Computed values

At the HISS level, Ca2MgPt4Ge3 (P-4m2) shows a cell volume (Z = 1) of 187.9 Å³.
According to HSE06, Li15(N3)Te7 (Cm, no. 8) has a cell volume (50 atoms) of 1100 Å³.
According to PET-MAD-S 1.6 (machine-learned potential), ordered Hf0.2Zr0.8N (Immm, no. 71) has a unit-cell volume of 241.2 Å³ and a number of atoms in the cell of 20.
At the HSE06 level, K3VSe4 (I-43m) shows a cell volume (16 atoms) of 511.6 Å³ and a volume per atom of 31.98 Å³.
According to OFR2, SnAu (Pm-3m) has a cell volume V (2 atoms) of 42.52 Å³ and a volume per atom of 21.26 Å³.
According to PET-OMAD-S (machine-learned potential), Ta5WAu2 (P-4m2, no. 115) has a cell volume V (8 atoms) of 136.5 Å³ and a volume per atom of 17.06 Å³.
At the PET-MAD-S 1.6 (machine-learned potential) level, SrPt3Ga2 (P6/mmm, no. 191) shows a volume of the conventional unit cell (Z = 1) of 110.5 Å³.
According to r²SCAN, ordered CuGa0.875Al0.125O2 (P1, no. 1) has a volume of the unit cell (32 atoms) of 375.4 Å³.